Computed values

Task: estimate the r2SCAN meta-GGA result for Al<sub>2</sub>Os<sub>2</sub>FeSc (P-3m1, no. 164).
Answer: formation energy -0.36 eV/atom